Simulation summary

compound & symmetry & system & theory & result \\
\hline
barytocalcite Ba$_{0.5}$Ca$_{0.5}$CO$_3$ & - & (10$\bar{1}$)-oriented surface, terminated by O over BaCO & r2SCAN meta-GGA & energy of filled surface states above the top of the valence band 0.37 eV; tensile surface stress τ averaged over in-plane directions 0.0 N/m \\
C$_2$H$_5$KN$_3$O$_3$PS$_2$ & P$\bar{1}$ & (010)-oriented surface, terminated by H over HO & r2SCAN+rVV10 & energy of filled surface states above the top of the valence band 0.20 eV; tensile surface stress τ averaged over in-plane directions 0.1 N/m \\
Ba$_5$SrO$_6$ & C2/m & (010)-oriented surface, terminated by Ba$_2$O$_2$ over BaSrO$_2$ & r2SCAN meta-GGA & energy of filled surface states above the top of the valence band 0.14 eV; empty surface state depth below E$_C$ 0.38 eV; tensile surface stress τ averaged over in-plane directions 1.1 N/m \\
TlF3 & Pnma & (100) surface, ending in F over 2 F, Tl and F & r2SCAN meta-GGA & energy of filled surface states above the top of the valence band 0.51 eV; tensile surface stress τ averaged over in-plane directions 0.3 N/m \\
zircon-type lutetium orthovanadate & I4$_1$/amd & (100)-oriented surface, terminated by O over LuVO$_2$ & r2SCAN meta-GGA & energy of filled surface states above the top of the valence band 0.39 eV; tensile surface stress τ averaged over in-plane directions 1.7 N/m \\
Sr$_2$BiV$_3$O$_{11}$ & P$\bar{1}$ & (10$\bar{1}$)-oriented surface, terminated by O over O, O, SrO, SrVO, BiVO$_2$ and V & r2SCAN meta-GGA & energy of filled surface states above the top of the valence band 0.14 eV; tensile surface stress τ averaged over in-plane directions 0.4 N/m \\
Sr2Cu(BO3)2 & P21/c & (21-1) surface, ending in O (out of BO2) over O (out of BO), B (out of BO), BO (out of BO2) and Sr2O2 & r2SCAN meta-GGA & energy of filled surface states above the top of the valence band 0.17 eV; tensile surface stress τ averaged over in-plane directions 0.1 N/m \\
SrCrF$_6$ & C2/m & (100)-oriented surface, terminated by F over 2 F & r2SCAN+U & energy of filled surface states above the top of the valence band 0.38 eV; empty surface state depth below E$_C$ 0.24 eV; tensile surface stress τ averaged over in-plane directions 0.9 N/m \\
Ba$_3$Bi$_2$(PO$_4$)$_4$ & C2/c & (110)-oriented surface, terminated by O (out of 3 O) over 2 O (out of 3 O) and Ba & r2SCAN meta-GGA & energy of filled surface states above the top of the valence band 0.61 eV; empty surface state depth below E$_C$ 0.17 eV; tensile surface stress τ averaged over in-plane directions 0.3 N/m \\
PdGeF6 & R-3 & (01-12) surface, ending in F over 2 F & r2SCAN meta-GGA & energy of filled surface states above the top of the valence band 0.17 eV; empty surface state depth below E$_C$ 0.63 eV; tensile surface stress τ averaged over in-plane directions 0.4 N/m \\
AgHfO(PO$_4$) & C2/c & (100)-oriented surface, terminated by O over O and AgHfOP & r2SCAN meta-GGA & energy of filled surface states above the top of the valence band 0.23 eV; tensile surface stress τ averaged over in-plane directions 2.0 N/m \\
WMo$_2$O$_6$ & P4$_2$/mnm & (100)-oriented surface, terminated by O over 2 O & r2SCAN+U & energy of filled surface states above the top of the valence band 0.49 eV; tensile surface stress τ averaged over in-plane directions 0.0 N/m \\
ordered ZnGe$_{0.5}$Si$_{0.5}$N$_2$ & P2$_1$ & (100)-oriented surface, terminated by ZnGeN over N & r2SCAN meta-GGA & energy of filled surface states above the top of the valence band 1.79 eV; empty surface state depth below E$_C$ 0.91 eV; tensile surface stress τ averaged over in-plane directions 3.1 N/m \\
Mg4ZnO5 & C2/m & (101) surface, ending in Mg4ZnO5 over Mg4ZnO5 & r2SCAN meta-GGA & energy of filled surface states above the top of the valence band 0.13 eV; empty surface state depth below E$_C$ 0.69 eV; tensile surface stress τ averaged over in-plane directions 3.7 N/m \\
barium squarate & I4/mcm & (310)-oriented surface, terminated by O (out of CO$_2$) over a half layer of Ba, CO (out of CO$_2$) and C & r2SCAN meta-GGA & energy of filled surface states above the top of the valence band 0.53 eV; empty surface state depth below E$_C$ 0.11 eV; tensile surface stress τ averaged over in-plane directions -0.1 N/m \\
Na3YBr6 & P21/c & (010) surface, ending in half a plane of Br over half a plane of Br, Na, Br, NaY, Br, Na, 2 Br, 2 Br and Na & r2SCAN+rVV10 & energy of filled surface states above the top of the valence band 0.20 eV; tensile surface stress τ averaged over in-plane directions 0.1 N/m \\
PdAu2F8 & P21/c & (11-1) surface, ending in half a plane of F over F (out of AuF), Au (out of AuF), half a plane of F and F & r2SCAN meta-GGA & energy of filled surface states above the top of the valence band 0.55 eV; empty surface state depth below E$_C$ 0.49 eV; tensile surface stress τ averaged over in-plane directions 0.2 N/m \\
calcium tungsten oxide & P2/c & (11$\bar{1}$)-oriented surface, terminated by O over O and O & r2SCAN meta-GGA & energy of filled surface states above the top of the valence band 0.25 eV; tensile surface stress τ averaged over in-plane directions 1.1 N/m \\
Ba$_3$Sn$_2$ & P4$_3$2$_1$2 & (102)-oriented surface, terminated by Ba over Ba and 2 Ba & r2SCAN meta-GGA & energy of filled surface states above the top of the valence band 0.14 eV; empty surface state depth below E$_C$ 0.28 eV; tensile surface stress τ averaged over in-plane directions 0.6 N/m \\
rock-salt SrO & Fm-3m & (110) surface, ending in SrO over SrO & r2SCAN meta-GGA & energy of filled surface states above the top of the valence band 0.67 eV; empty surface state depth below E$_C$ 0.84 eV; tensile surface stress τ averaged over in-plane directions 0.8 N/m \\
high-temperature barium metasilicate & - & (100)-oriented surface, terminated by SiO over Ba$_2$O$_4$ & r2SCAN meta-GGA & energy of filled surface states above the top of the valence band 1.30 eV; tensile surface stress τ averaged over in-plane directions -0.6 N/m \\
ordered Hf$_{0.75}$Ti$_{0.25}$O$_2$ & P$\bar{1}$ & (010)-oriented surface, terminated by 2 O over O & r2SCAN meta-GGA & energy of filled surface states above the top of the valence band 0.33 eV; tensile surface stress τ averaged over in-plane directions 3.4 N/m \\
calcium metagermanate wollastonite & P$\bar{1}$ & (001)-oriented surface, terminated by O over Ca and GeO & r2SCAN meta-GGA & energy of filled surface states above the top of the valence band 0.34 eV; tensile surface stress τ averaged over in-plane directions 0.1 N/m \\
Ca$_2$Rh$_3$O$_8$ & C2/m & (31$\bar{1}$)-oriented surface, terminated by 2 O over Rh & r2SCAN meta-GGA & energy of filled surface states above the top of the valence band 0.11 eV; tensile surface stress τ averaged over in-plane directions 1.0 N/m \\